Calculated properties

HfFeIrAl (space group No. 216)
functional: HSE06
conventional cell volume: 230.8 Å³
number of atoms in the cell: 16

AcIrGaSn2 (space group No. 107)
functional: r²SCAN
unit cell volume (Z = 2): 240.5 Å³

YNbO3 (space group Pbcm)
functional: r²SCAN
volume of the conventional unit cell: 505.6 Å³
number of formula units Z: 8

Hf6Ti6CuC4N6 (space group No. 6)
functional: r²SCAN
cell volume (23 atoms): 272.6 Å³
volume per atom: 11.85 Å³

AuZn (space group No. 11)
functional: r²SCAN
cell volume: 125.4 Å³
number of formula units Z: 4

VW3C2N2 (space group No. 156)
functional: PET-OMat-S (machine-learned potential)
cell volume: 80.91 Å³
number of atoms in the cell: 8

Ga4P2AsSb (space group P3m1)
functional: optB88-vdW
unit cell volume (8 atoms): 194.3 Å³

silicon monosulfide (space group No. 74)
functional: rev-vdW-DF2
unit-cell volume (8 atoms): 190.6 Å³

PdPtGa2 (space group P21)
functional: r²SCAN
unit-cell volume: 118.5 Å³
number of formula units Z: 2

Pt2Ge (space group No. 62)
functional: PET-OMat-S (machine-learned potential)
conventional cell volume (12 atoms): 192.3 Å³

O3-NaRhO2
functional: r²SCAN
cell volume V (hexagonal axes): 128.9 Å³
number of atoms in the cell: 12
volume per atom: 10.74 Å³

Al5P2As2Sb (space group No. 160)
functional: HSE06
cell volume (hexagonal axes): 692.9 Å³
number of atoms in the cell: 30
volume per atom: 23.10 Å³

ScTlS2 (space group No. 166)
functional: r²SCAN
volume of the conventional unit cell (hexagonal axes): 279.8 Å³
number of atoms in the cell: 12
volume per atom: 23.32 Å³

AgGa4AlSe8 (space group P-42m)
functional: PBEsol
volume of the unit cell: 338.6 Å³
number of atoms in the cell: 14

Ti6Mn5Ir (space group No. 71)
functional: r²SCAN
unit cell volume: 329.5 Å³
number of atoms in the cell: 24

MgLaCd (space group No. 63)
functional: TM
volume of the conventional unit cell: 307.6 Å³
number of atoms in the cell: 12
volume per atom: 25.63 Å³

WMoSe2S2 (space group P-6m2)
functional: r²SCAN+rVV10
volume of the unit cell: 115.9 Å³
number of formula units Z: 1

Os3As2 (space group No. 164)
functional: PBEsol
unit-cell volume: 76.36 Å³
number of formula units Z: 1
volume per atom: 15.27 Å³

cotunnite hafnium oxide
functional: PET-MAD-S 1.6 (machine-learned potential)
volume of the unit cell (Z = 4): 119.0 Å³

ZrMo2O8 (space group C2/c)
functional: PBE
unit cell volume (44 atoms): 590.5 Å³

In3Ga2AlSb6 (space group No. 8)
functional: PBE
cell volume (24 atoms): 796.0 Å³

Pd2PtAl (space group No. 123)
functional: WC
conventional cell volume: 57.88 Å³
number of atoms in the cell: 4

silver gallium telluride (space group No. 122)
functional: r²SCAN
unit cell volume: 491.2 Å³
number of atoms in the cell: 16

InBSb2 (space group No. 156)
functional: PBEsol
volume of the conventional unit cell (Z = 1): 101.3 Å³